Simulation summary

* hexagonal AlAsC<sub>2</sub>Ta<sub>4</sub> (space group P-6m2): HSE06 unit cell volume 113.6 Å³, number of atoms in the cell 8